Calculated properties

compound  space group  case  method  remark  result
scandium zirconium antimonide Sc3ZrSb4  Cmmm  (110) slab, half a layer of Sc termination above 2 Sb  r2SCAN+rVV10  -  E_surf 1.49 J/m²
Mg2SnSiP4  I-4  Al atom occupying a Sn lattice site (Al_Sn)  r2SCAN with HSE06 band edges  further charges may be stable  (0/-1) level relative to the valence band maximum 0.28 eV; (0/-1) level's depth below the conduction band minimum 2.06 eV
1L WSSe (Se side down)/Cu(100) interface  -  -  r2SCAN+rVV10 with HSE06 band edges  this method failed a lab check: a barrier's change between two contacts, against spectra  electron Schottky barrier 0.849 eV; hole Schottky barrier 1.08 eV
B6O  R-3m  B vacancy, site 18h at 0.16 0.84 0.14  r2SCAN with HSE06 band edges  -  FWHM at 300 K of the luminescence from hole capture by a centre of charge -1 0.41 eV
Sc2O2S  P63/mmc  Cr on Sc's site  derived from HSE06, and from the study of a defect (r2SCAN, against HSE06's band edges)  -  Cr acceptor level depth from the VBM or CBM, whichever is closer 0.86 eV
W-Ru-Ni compound W2Ru3Ni  Cm  under biaxial strain of +2.4% in the (100) plane, other dimensions fixed  DFT (r2SCAN)  -  DOS near E_F (about ±0.2 eV) 1.063 states/eV per atom; E_strained − E_unstrained 30.29 meV per atom; avg. in-plane stress (+ = tension) 13.57 GPa
Mn-Ru-Rh compound Mn6RuRh  P4/mmm  -  DFT (r2SCAN)  -  average Bader volume of Mn 12.3 Å3; average Bader volume of Ru 19.0 Å3; average Bader volume of Rh 19.0 Å3
titanium gallium antimonide Ti10GaSb5  I422  -  DFT (r2SCAN)  -  net μ_spin (SOC) 0.86 μB per formula unit
Ba2Cu(AsO4)2  C2/m  -  r2SCAN+U  -  electric field gradient V_zz at Ba -7.01 ×10²¹ V/m²; η_Q(Ba) 0.08; unsigned quadrupole coupling constant (QCC) of Ba 40.0 MHz; highest Ba NQR frequency 20.0 MHz; electric field gradient V_zz at Cu -8.67 ×10²¹ V/m²; η_Q(Cu) 0.11
Na2MgB4N4H20  I41/a  -  DFT (r2SCAN)  -  electron band mass 1.30 m₀
urea (CH4ON2)  P-421m  -  r2SCAN + spin-orbit coupling  -  spin splitting ΔE_VB 0.00 meV; spin splitting of the conduction band 0.00 meV
rubidium iron tantalum selenide RbFeTaSe3  P21/m  -  DFT (r2SCAN)  -  energy above hull (E_hull) 43 meV per atom; E_coh 4.44 eV/atom; D_calc 6.37 g/cm³; formation energy with SOC -0.946 eV/atom